With DFT-PBEsol, we obtain for TaRuRhAl (space group P4mm) a ρ × λ (directional average) of 10.10 10⁻¹⁶ Ω m², an in-plane ρλ product of 10.82 10⁻¹⁶ Ω m², a ρλ figure of merit for c-axis transport of 8.916 10⁻¹⁶ Ω m², a Poisson's ratio (Hill) of 0.322, a longitudinal wave speed cL in a polycrystal of 5.509 km s⁻¹ and a transverse wave speed cT in a polycrystalline solid of 2.823 km s⁻¹.